DFT results

[DFT-r2SCAN] ScRh2In (I4/mmm): electrical resistivity of a square nanowire 8 nm wide at 300 K (r2SCAN, with any SOC correction) = 28.4 micro-ohm cm, r2SCAN Drude scattering time τ of electrons at 300 K, including any SOC correction = 37.3 fs, r2SCAN Ziman electron-phonon resistivity at 77 K, SOC-corrected where applicable = 2.60 micro-ohm cm, Drude plasma frequency calculated with r2SCAN = 2.84 eV, (1/ρ)(dρ/dT) of the phonon-limited resistivity at 300 K in r2SCAN with any SOC correction = 0.361 % per K, resistivity anisotropy ρ_max/ρ_min (r2SCAN, with any spin-orbit correction) = 1.53